According to DFT-r2SCAN, trigonal Nb$_{3}$W$_{2}$Mo$_{4}$ [P$\bar{3}$m1] has a ratio of the two largest principal plasma energies (smaller/larger) of 1, a solar absorptance of a flat surface of 33 %, a daylight transmittance at a film thickness of 10 nm of 17 %, a Q$_{LSP}$ (−ε′/ε″) at 633 nm of 0.13, a R(633 nm) of 61 % and an absolute reflectance anisotropy between polarizations at 633 nm of 1 points.
According to DFT-r2SCAN, orthorhombic SrMg$_{5}$In$_{2}$ [Immm] has a ratio of the two largest principal plasma energies (smaller/larger) of 0.99, a solar absorptance of a flat surface of 35 %, a daylight transmittance at a film thickness of 10 nm of 17 %, a Q$_{LSP}$ (−ε′/ε″) at 633 nm of 0.37, a R(633 nm) of 67 % and an absolute reflectance anisotropy between polarizations at 633 nm of 6 points.
According to DFT-r2SCAN, tetragonal SrCuGe$_{3}$ [I4mm] has a ratio of the two largest principal plasma energies (smaller/larger) of 1, a solar absorptance of a flat surface of 39 %, a daylight transmittance at a film thickness of 10 nm of 25 %, a Q$_{LSP}$ (−ε′/ε″) at 633 nm of 0.08, a R(633 nm) of 60 % and an absolute reflectance anisotropy between polarizations at 633 nm of 10 points.
According to DFT-r2SCAN, trigonal CdSbP [P3m1] has a ratio of the two largest principal plasma energies (smaller/larger) of 1, a solar absorptance of a flat surface of 28 %, a daylight transmittance at a film thickness of 10 nm of 19 %, a Q$_{LSP}$ (−ε′/ε″) at 633 nm of 0.81, a R(633 nm) of 74 % and an absolute reflectance anisotropy between polarizations at 633 nm of 5 points.